Calculated properties

r²SCAN+rVV10 predicts that Ba₂BiInSeS₄ [Cmc2₁] has a net moment of 0.00 μB/atom.
DFT-r2SCAN predicts that NaLi₄Cu₃F₁₂ (sodium lithium copper fluoride) [Im3̄] has a net moment of 0.10 μB/atom.